DFT results

BaLa$_{5}$Ag$_{6}$ (Cmmm) by r²SCAN → worst-axis ρ$_{0λ}$ 18.6 ×10⁻¹⁶ Ω m²